r2SCAN meta-GGA predicts that LaPoI (P21/c, monoclinic) has a ρ of 6.21 g cm⁻³, a decomposition energy (negative if stable) of 26 meV per atom and an atomisation energy per atom of 4.09 eV atom⁻¹.

GGA-PBEsol gives Ti2RuAl (P4/mmm, tetragonal) a density of states within about 0.2 eV of the Fermi energy of 0.969 states/eV per atom, an average vF of 2.236 10⁵ m/s, a polycrystalline shear modulus in the Voigt-Reuss-Hill approximation of 53.70 GPa, a Hill Young's modulus EH of 144.9 GPa, an elastic modulus C11 of 226.4 GPa and an elastic modulus C12 of 125.9 GPa.

DFT-LDA gives a two-dimensional structure of B2CTe (two layers, parallel, B over Te) a density of states within about 0.2 eV of the Fermi energy of 0.270 states/eV per atom and a bilayer binding energy of 0.351 J/m².

PET-MAD-S 1.6 (machine-learned potential) predicts that TiPdSn (F-43m, cubic) (on the lattice of HfPdSn) has a polycrystalline shear modulus in the Voigt-Reuss-Hill approximation of 44.77 GPa, a Hill Young's modulus EH of 115.0 GPa, an elastic modulus C11 of 136.3 GPa, an elastic modulus C12 of 65.56 GPa, an elastic modulus C44 of 52.39 GPa and a Poisson's ratio (Voigt–Reuss–Hill average) of 0.285.